Calculated properties

PBEsol gives Ca2Sn2Se3S (I4/mmm) a cell volume V of 405.0 Å³ and a number of atoms in the cell of 16.

r²SCAN+U predicts that Na2CrMoO4 (P2/m, no. 10) has a unit-cell volume (8 atoms) of 87.68 Å³.

optB86b-vdW predicts that orthorhombic copper monotelluride has a conventional cell volume (4 atoms) of 90.44 Å³ and a volume per atom of 22.61 Å³.

LDA gives ZnGaAlS4 (I-4, no. 82) a cell volume of 276.5 Å³ and a number of atoms in the cell of 14.